r2SCAN predicts that orthorhombic K<sub>2</sub>Li(SCN)<sub>3</sub> (Pna2<sub>1</sub>) has a modulus of rigidity (G) of 8.5 GPa, a tensile modulus of 22.0 GPa, a Poisson's coefficient ν of 0.29, a ρ of 1.76 g cm⁻³, a bulk modulus of 17.0 GPa and a universal anisotropy index A^U of 0.31.
r2SCAN predicts that trigonal Nb<sub>3</sub>MoGa<sub>2</sub>C<sub>2</sub> (P3m1) has a modulus of rigidity (G) of 110 GPa, a tensile modulus of 277 GPa, a Poisson's coefficient ν of 0.26, a ρ of 7.91 g cm⁻³, a bulk modulus of 192 GPa and a universal anisotropy index A^U of 0.51.
r2SCAN predicts that Sc3TiCo4 (P4/mmm) has a modulus of rigidity (G) of 72.4 GPa, a tensile modulus of 179 GPa, a Poisson's coefficient ν of 0.24, a ρ of 5.83 g cm⁻³, a bulk modulus of 114 GPa and a universal anisotropy index A^U of 0.03.
r2SCAN predicts that hexagonal BaCu<sub>2</sub>Si (P6<sub>3</sub>/mmc) has a modulus of rigidity (G) of 27.5 GPa, a tensile modulus of 72.4 GPa, a Poisson's coefficient ν of 0.31, a ρ of 5.72 g cm⁻³, a bulk modulus of 62.9 GPa and a universal anisotropy index A^U of 3.6.
r2SCAN predicts that La4YS5 (I4/m) has a modulus of rigidity (G) of 42.1 GPa, a tensile modulus of 109 GPa, a Poisson's coefficient ν of 0.29, a ρ of 5.42 g cm⁻³, a bulk modulus of 86.7 GPa and a universal anisotropy index A^U of 2.4.
r2SCAN+U+rVV10 gives Ni5O8 (R-3m) a modulus of rigidity (G) of 77 GPa and a tensile modulus of 193 GPa.
r2SCAN+U gives rhombohedral MgTi<sub>3</sub>O<sub>6</sub> (R-3) a modulus of rigidity (G) of 89.7 GPa, a tensile modulus of 225 GPa, a Poisson's coefficient ν of 0.26, a ρ of 4.03 g cm⁻³, a bulk modulus of 153 GPa and a universal anisotropy index A^U of 0.26.
r2SCAN+U predicts that triclinic K<sub>2</sub>Co(SeO<sub>4</sub>)<sub>2</sub>·2H<sub>2</sub>O (P-1) has a modulus of rigidity (G) of 17.6 GPa, a tensile modulus of 45.0 GPa, a Poisson's coefficient ν of 0.28, a ρ of 3.21 g cm⁻³, a bulk modulus of 29.9 GPa and a universal anisotropy index A^U of 1.4.
r2SCAN+rVV10 predicts that trigonal La<sub>6</sub>Co<sub>2</sub>Pd (P-31m) has a modulus of rigidity (G) of 6.3 GPa, a tensile modulus of 17.1 GPa, a Poisson's coefficient ν of 0.35, a ρ of 6.12 g cm⁻³, a bulk modulus of 18.9 GPa and a universal anisotropy index A^U of 3.9.
r2SCAN predicts that trigonal Mn<sub>4</sub>FeGa<sub>3</sub> (P-31m) has a modulus of rigidity (G) of 62 GPa and a tensile modulus of 155 GPa.
r2SCAN gives hexagonal Ni<sub>3</sub>Cu (P6<sub>3</sub>/mmc) a modulus of rigidity (G) of 82.7 GPa, a tensile modulus of 219 GPa, a Poisson's coefficient ν of 0.32, a ρ of 9.27 g cm⁻³, a bulk modulus of 205 GPa and a universal anisotropy index A^U of 0.40.
r2SCAN predicts that NaCa2ReN4 (Pmn21) has a modulus of rigidity (G) of 22.5 GPa, a tensile modulus of 60.3 GPa, a Poisson's coefficient ν of 0.34, a ρ of 4.39 g cm⁻³, a bulk modulus of 49.5 GPa and a universal anisotropy index A^U of 3.3.
r2SCAN+rVV10 gives hexagonal Rb<sub>3</sub>S<sub>2</sub>F (P6<sub>3</sub>/m) a modulus of rigidity (G) of 9 GPa and a tensile modulus of 23 GPa.
r2SCAN predicts that monoclinic K<sub>2</sub>Zn<sub>3</sub>O<sub>4</sub> (C2/c) has a modulus of rigidity (G) of 30.0 GPa, a tensile modulus of 77.1 GPa, a Poisson's coefficient ν of 0.29, a ρ of 4.31 g cm⁻³, a bulk modulus of 59.3 GPa and a universal anisotropy index A^U of 0.30.
r2SCAN+rVV10 gives triclinic ReCO<sub>4</sub>N<sub>3</sub>H<sub>6</sub> (P-1) a modulus of rigidity (G) of 10.5 GPa, a tensile modulus of 26.9 GPa, a Poisson's coefficient ν of 0.28, a ρ of 3.47 g cm⁻³, a bulk modulus of 18.9 GPa and a universal anisotropy index A^U of 2.2.
r2SCAN gives monoclinic Be<sub>2</sub>Ge<sub>2</sub>AsP<sub>3</sub> (C2) a modulus of rigidity (G) of 68 GPa and a tensile modulus of 161 GPa.
r2SCAN predicts that monoclinic Ti<sub>5</sub>TaC<sub>6</sub> (C2/m) has a modulus of rigidity (G) of 210 GPa and a tensile modulus of 502 GPa.
r2SCAN predicts that orthorhombic HgPd<sub>4</sub>Te<sub>3</sub> (Imm2) has a modulus of rigidity (G) of 23 GPa and a tensile modulus of 65 GPa.
r2SCAN+rVV10 predicts that trigonal Zr<sub>3</sub>Te<sub>4</sub>S<sub>2</sub> (P3m1) has a modulus of rigidity (G) of 20.8 GPa, a tensile modulus of 50.7 GPa, a Poisson's coefficient ν of 0.22, a ρ of 5.54 g cm⁻³, a bulk modulus of 26.9 GPa and a universal anisotropy index A^U of 2.0.
r2SCAN predicts that hexagonal YScMg<sub>6</sub> (P-6m2) has a modulus of rigidity (G) of 21.2 GPa, a tensile modulus of 54.7 GPa, a Poisson's coefficient ν of 0.29, a ρ of 2.42 g cm⁻³, a bulk modulus of 43.8 GPa and a universal anisotropy index A^U of 0.45.
r2SCAN predicts that AgSiF5 (C2/c) has a modulus of rigidity (G) of 10.8 GPa, a tensile modulus of 29.8 GPa, a Poisson's coefficient ν of 0.38, a ρ of 3.95 g cm⁻³, a bulk modulus of 36.2 GPa and a universal anisotropy index A^U of 12.
r2SCAN+U gives monoclinic Na<sub>3</sub>Dy<sub>4</sub>Cu<sub>24</sub>PtO<sub>32</sub> (Cm) a modulus of rigidity (G) of 45 GPa and a tensile modulus of 124 GPa.
r2SCAN+U predicts that trigonal BeMnO<sub>2</sub> (P3<sub>1</sub>21) has a modulus of rigidity (G) of 77 GPa and a tensile modulus of 200 GPa.
r2SCAN gives monoclinic Bi<sub>2</sub>MgO<sub>4</sub> (C2/m) a modulus of rigidity (G) of 34.7 GPa, a tensile modulus of 87.1 GPa, a Poisson's coefficient ν of 0.25, a ρ of 7.99 g cm⁻³, a bulk modulus of 56.4 GPa and a universal anisotropy index A^U of 1.5.
r2SCAN gives cubic Hf<sub>2</sub>SiN<sub>4</sub> (Fd-3m) a modulus of rigidity (G) of 158 GPa and a tensile modulus of 392 GPa.
r2SCAN+rVV10 predicts that monoclinic Hg<sub>3</sub>SeS<sub>2</sub> (Cc) has a modulus of rigidity (G) of 13 GPa and a tensile modulus of 36 GPa.
r2SCAN predicts that orthorhombic Ti<sub>6</sub>Ir<sub>5</sub>Cu (Cmmm) has a modulus of rigidity (G) of 76.3 GPa, a tensile modulus of 206 GPa, a Poisson's coefficient ν of 0.35, a ρ of 12.3 g cm⁻³, a bulk modulus of 225 GPa and a universal anisotropy index A^U of 0.41.
r2SCAN predicts that orthorhombic MgRhZn (Amm2) has a modulus of rigidity (G) of 58.5 GPa, a tensile modulus of 151 GPa, a Poisson's coefficient ν of 0.29, a ρ of 7.31 g cm⁻³, a bulk modulus of 122 GPa and a universal anisotropy index A^U of 0.61.
r2SCAN+rVV10 gives orthorhombic Ba<sub>2</sub>CaSb<sub>2</sub> (Ibam) a modulus of rigidity (G) of 12.7 GPa, a tensile modulus of 33.3 GPa, a Poisson's coefficient ν of 0.31, a ρ of 4.46 g cm⁻³, a bulk modulus of 29.4 GPa and a universal anisotropy index A^U of 0.91.
r2SCAN+U predicts that Na2MgMnO4 (P2/m) has a modulus of rigidity (G) of 87.7 GPa, a tensile modulus of 213 GPa, a Poisson's coefficient ν of 0.21, a ρ of 3.89 g cm⁻³, a bulk modulus of 122 GPa and a universal anisotropy index A^U of 0.33.
r2SCAN+U predicts that perovskite LuMnO<sub>3</sub> has a modulus of rigidity (G) of 77 GPa and a tensile modulus of 203 GPa.
r2SCAN predicts that orthorhombic BaSi<sub>2</sub> has a modulus of rigidity (G) of 21 GPa and a tensile modulus of 51 GPa.